| compound | theory | bulk modulus B_0 [GPa] |
|---|---|---|
| L21 TiAu₂In | PET-OMAD-S (machine-learned potential) | 133 |